Simulation summary

DFT-r2SCAN run on SrLaAgSi3 (space group Fmmm) finished: La quadrupolar coupling constant C_Q (absolute value) = 5.93 MHz, frequency of the uppermost La NQR line = 1.25 MHz, V_zz at the Ag nucleus = 13.4 ×10²¹ V/m², Ag quadrupolar asymmetry parameter η_Q = 0.07
DFT-r2SCAN run on SmNi2Ge2 (space group I4/mmm) finished: Ge quadrupolar coupling constant C_Q (absolute value) = 40.4 MHz, frequency of the uppermost Ge NQR line = 6.73 MHz
DFT-r2SCAN run on Ce3As2N2 (space group C2/m) finished: N quadrupolar coupling constant C_Q (absolute value) = 0.146 MHz, frequency of the uppermost N NQR line = 0.113 MHz
DFT-r2SCAN run on Sr4AlTaO8 (space group Cmmm) finished: Ta quadrupolar coupling constant C_Q (absolute value) = 763 MHz, frequency of the uppermost Ta NQR line = 163 MHz
r2SCAN+rVV10 run on NaScSnBr6 (space group P-31c) finished: Sc quadrupolar coupling constant C_Q (absolute value) = 0.367 MHz, frequency of the uppermost Sc NQR line = 0.079 MHz, V_zz at the Sn nucleus = 0.33 ×10²¹ V/m², Sn quadrupolar asymmetry parameter η_Q = 0.00, V_zz at the Br nucleus = 18.4 ×10²¹ V/m², Br quadrupolar asymmetry parameter η_Q = 0.62
DFT-r2SCAN run on Sr2MgIn7 (space group P-4m2) finished: Mg quadrupolar coupling constant C_Q (absolute value) = 5.56 MHz, frequency of the uppermost Mg NQR line = 1.67 MHz
r2SCAN+rVV10 run on C9H8BrNO2 (space group P-1) finished: Br quadrupolar coupling constant C_Q (absolute value) = 560 MHz, frequency of the uppermost Br NQR line = 281 MHz
DFT-r2SCAN run on La4CuAl (space group P21/m) finished: Al quadrupolar coupling constant C_Q (absolute value) = 2.45 MHz, frequency of the uppermost Al NQR line = 0.704 MHz
DFT-r2SCAN run on HfTaMn2Ir2Al2 (space group P-4m2) finished: Ta quadrupolar coupling constant C_Q (absolute value) = 86.1 MHz, V_zz at the Mn nucleus = 1.62 ×10²¹ V/m², Mn quadrupolar asymmetry parameter η_Q = 0.96, Mn quadrupolar coupling constant C_Q (absolute value) = 12.9 MHz, frequency of the uppermost Mn NQR line = 3.44 MHz
DFT-r2SCAN run on VCrC (space group P21/c) finished: Cr quadrupolar coupling constant C_Q (absolute value) = 11.0 MHz, frequency of the uppermost Cr NQR line = 5.74 MHz, V_zz at the C nucleus = 0.49 ×10²¹ V/m², C quadrupolar asymmetry parameter η_Q = 0.82
DFT-r2SCAN run on Ca2Ni6BP (space group R-3m) finished: Ni quadrupolar coupling constant C_Q (absolute value) = 4.09 MHz, frequency of the uppermost Ni NQR line = 2.05 MHz, V_zz at the B nucleus = 0.51 ×10²¹ V/m², B quadrupolar asymmetry parameter η_Q = 0.00, B quadrupolar coupling constant C_Q (absolute value) = 0.503 MHz, frequency of the uppermost B NQR line = 0.251 MHz
DFT-r2SCAN run on Nb4GaSb2 (space group I4/mcm) finished: Ga quadrupolar coupling constant C_Q (absolute value) = 20.7 MHz, frequency of the uppermost Ga NQR line = 10.3 MHz, V_zz at the Sb nucleus = 5.72 ×10²¹ V/m², Sb quadrupolar asymmetry parameter η_Q = 0.58, Sb quadrupolar coupling constant C_Q (absolute value) = 75.1 MHz, frequency of the uppermost Sb NQR line = 21.3 MHz
DFT-r2SCAN run on NaZnMoO4(OH) (space group Pnma) finished: Zn quadrupolar coupling constant C_Q (absolute value) = 32.7 MHz, frequency of the uppermost Zn NQR line = 9.75 MHz, V_zz at the Mo nucleus = 2.38 ×10²¹ V/m², Mo quadrupolar asymmetry parameter η_Q = 0.77, Mo quadrupolar coupling constant C_Q (absolute value) = 1.27 MHz, frequency of the uppermost Mo NQR line = 0.348 MHz
DFT-r2SCAN run on Sr2Au6ZnGe (space group C2/m) finished: Zn quadrupolar coupling constant C_Q (absolute value) = 17.3 MHz, frequency of the uppermost Zn NQR line = 5.14 MHz, V_zz at the Ge nucleus = -6.17 ×10²¹ V/m², Ge quadrupolar coupling constant C_Q (absolute value) = 29.3 MHz, frequency of the uppermost Ge NQR line = 4.87 MHz
DFT-r2SCAN run on NaEuAsS4 (space group Ama2) finished: Eu quadrupolar coupling constant C_Q (absolute value) = 253 MHz, frequency of the uppermost Eu NQR line = 75.4 MHz, V_zz at the As nucleus = 1.99 ×10²¹ V/m², As quadrupolar asymmetry parameter η_Q = 0.02, As quadrupolar coupling constant C_Q (absolute value) = 14.9 MHz, frequency of the uppermost As NQR line = 7.47 MHz
DFT-r2SCAN run on cubic GeV4S8 finished: V quadrupolar coupling constant C_Q (absolute value) = 2.50 MHz, frequency of the uppermost V NQR line = 0.526 MHz